Simulation summary

[DFT-r2SCAN] O₈Pt₃Te (space group P6₃mc): electron density of states mass = 3.4 m_e, effective density of conduction states at 300 K = 1.6e+20 per cm³, distance to the next conduction band = 0.21 eV, hole mass = 1.2 m_e, hole density of states mass = 1.7 m_e, effective density of valence states at 300 K = 5.7e+19 per cm³
[DFT-r2SCAN] Bi₂O₅Zn (space group Pbca): electron density of states mass = 0.41 m_e, effective density of conduction states at 300 K = 6.5e+18 per cm³, distance to the next conduction band = 0.31 eV, hole mass = 6.2 m_e, hole density of states mass = 6.3 m_e, effective density of valence states at 300 K = 4e+20 per cm³
[DFT-r2SCAN] F₇Na₃Zr (space group Cm): electron density of states mass = 20 m_e, effective density of conduction states at 300 K = 2.3e+21 per cm³, distance to the next conduction band = 0.00 eV, hole mass = 7.1 m_e, hole density of states mass = 6.2 m_e, effective density of valence states at 300 K = 3.8e+20 per cm³
[DFT-r2SCAN] Cu₂Na₃O₄ (space group P2₁/c): electron density of states mass = 1.7 m_e, effective density of conduction states at 300 K = 5.7e+19 per cm³, distance to the next conduction band of its spin = 0.00 eV, hole mass = 6.0 m_e, hole density of states mass = 17 m_e, effective density of valence states at 300 K = 1.7e+21 per cm³
[r²SCAN+rVV10] C₁₀H₂₀CuN₂O₆ (space group P2₁/c): electron density of states mass = 13 m_e, effective density of conduction states at 300 K = 1.1e+21 per cm³, distance to the next conduction band of its spin = 0.00 eV, distance to the conduction bottom of the other spin = 2.35 eV, hole density of states mass = 12 m_e, effective density of valence states at 300 K = 1e+21 per cm³
[DFT-r2SCAN] Cu₃La₄MoO₁₂ (space group P2₁/m): electron density of states mass = 4.9 m_e, effective density of conduction states at 300 K = 2.8e+20 per cm³, distance to the next conduction band of its spin = 0.16 eV, hole mass = 11 m_e, hole density of states mass = 6.8 m_e, effective density of valence states at 300 K = 4.4e+20 per cm³
[r²SCAN+rVV10] Cl₄O₂PuRb₂ (space group C2/m): electron density of states mass = 16 m_e, effective density of conduction states at 300 K = 1.6e+21 per cm³, distance to the next conduction band of its spin = 0.17 eV, hole mass = 3.5 m_e, hole density of states mass = 5.0 m_e, effective density of valence states at 300 K = 2.8e+20 per cm³
[r²SCAN+rVV10] CaTc2O8 (space group P-3m1): electron density of states mass = 3.1 m_e, effective density of conduction states at 300 K = 1.4e+20 per cm³, distance to the next conduction band = 0.00 eV, hole mass = 4.9 m_e, hole density of states mass = 14 m_e, effective density of valence states at 300 K = 1.3e+21 per cm³
[r²SCAN+rVV10] Pu₂ScTe₆Tl₃ (space group C2/m): electron density of states mass = 5.6 m_e, effective density of conduction states at 300 K = 3.3e+20 per cm³, distance to the next conduction band of its spin = 0.01 eV, hole mass = 0.60 m_e, hole density of states mass = 0.62 m_e, effective density of valence states at 300 K = 1.2e+19 per cm³
[r²SCAN+rVV10] Br₂ILi₂Na (space group Cmc2₁): electron density of states mass = 0.37 m_e, effective density of conduction states at 300 K = 5.7e+18 per cm³, distance to the next conduction band = 1.35 eV, hole mass = 3.8 m_e, hole density of states mass = 3.2 m_e, effective density of valence states at 300 K = 1.4e+20 per cm³
[r²SCAN+rVV10] C₇H₁₂N₂O₆ (space group P2₁): electron density of states mass = 2.7 m_e, effective density of conduction states at 300 K = 1.1e+20 per cm³, distance to the next conduction band = 0.68 eV, hole mass = 3.4 m_e, hole density of states mass = 7.7 m_e, effective density of valence states at 300 K = 5.3e+20 per cm³
[r²SCAN+rVV10] Fr₂H₃Rb (space group I4/mmm): electron density of states mass = 1.1 m_e, effective density of conduction states at 300 K = 3e+19 per cm³, distance to the next conduction band = 0.27 eV, hole mass = 0.77 m_e, hole density of states mass = 1.9 m_e, effective density of valence states at 300 K = 6.5e+19 per cm³
[r²SCAN+rVV10] InSb₃Te₆ (space group P2₁/m): electron density of states mass = 0.26 m_e, effective density of conduction states at 300 K = 3.4e+18 per cm³, distance to the next conduction band = 0.17 eV, hole mass = 0.84 m_e, hole density of states mass = 2.0 m_e, effective density of valence states at 300 K = 7e+19 per cm³
[DFT-r2SCAN] CsLuO₈Se₂ (space group P-3): electron density of states mass = 0.61 m_e, effective density of conduction states at 300 K = 1.2e+19 per cm³, distance to the next conduction band = 1.15 eV, hole mass = 12 m_e, hole density of states mass = 21 m_e, effective density of valence states at 300 K = 2.4e+21 per cm³
[r²SCAN+rVV10] AlTe₈V₄ (space group F-43m): electron density of states mass = 6.9 m_e, effective density of conduction states at 300 K = 4.6e+20 per cm³, distance to the next conduction band of its spin = 0.00 eV, distance to the conduction bottom of the other spin = 0.03 eV, hole mass = 2.0 m_e, hole density of states mass = 1.3 m_e
[r²SCAN+rVV10] BaGeS₄Si (space group P2₁/m): electron density of states mass = 1.8 m_e, effective density of conduction states at 300 K = 6.3e+19 per cm³, distance to the next conduction band = 0.27 eV, hole mass = 1.4 m_e, hole density of states mass = 2.8 m_e, effective density of valence states at 300 K = 1.2e+20 per cm³